Computed values

r2SCAN run on Sr6Ag3Ge5 in Cm finished: energy above the convex hull = 5 meV/atom, atomization energy per atom = 3.35 eV atom⁻¹, total DOS at the Fermi energy = 0.42 per eV per atom, band-structure Sommerfeld coefficient γ_band = 13.7 mJ/(mol K²), crystallographic density D_x = 5.30 g/cm^3
r2SCAN run on Ta2NiB2 in #127 finished: energy above the convex hull = 76 meV/atom, atomization energy per atom = 7.27 eV atom⁻¹, total DOS at the Fermi energy = 0.46 per eV per atom, band-structure Sommerfeld coefficient γ_band = 5.45 mJ/(mol K²), crystallographic density D_x = 13.22 g/cm^3, formation energy per atom including spin-orbit coupling = -0.680 eV atom⁻¹
r2SCAN run on Zr6FeTe2 in #189 finished: energy above the convex hull = 0.0 meV/atom, atomization energy per atom = 5.36 eV atom⁻¹, total DOS at the Fermi energy = 0.59 per eV per atom, band-structure Sommerfeld coefficient γ_band = 12.42 mJ/(mol K²), crystallographic density D_x = 7.42 g/cm^3, formation energy per atom including spin-orbit coupling = -0.545 eV atom⁻¹
r2SCAN run on Cu6AuGe2 in #189 finished: energy above the convex hull = 97 meV/atom, atomization energy per atom = 3.76 eV atom⁻¹, total DOS at the Fermi energy = 0.26 per eV per atom, band-structure Sommerfeld coefficient γ_band = 5.58 mJ/(mol K²), crystallographic density D_x = 9.99 g/cm^3, formation energy per atom including spin-orbit coupling = 0.074 eV atom⁻¹